Simulation summary

* LaYO3(100)/cubic CdS(110) stack: r²SCAN+rVV10 W_sep 1.16 J/m2, shortest interatomic distance across the interface 2.17 Å, dipole potential step across the interface -0.738 eV
* rhombohedral InSe(0001)/cubic SrZrO3(100) stack: r²SCAN+rVV10 W_sep 0.377 J/m2, shortest interatomic distance across the interface 3.03 Å, dipole potential step across the interface 0.0313 eV